When a C interstitial defect in rhenium ditelluride (P1̄) is calculated with r2SCAN+rVV10, against HSE06's band edges, the defect acceptor level above the valence band edge is 0.55 eV and the ionization energy of the deepest defect level, measured from the nearer band edge is 0.32 eV.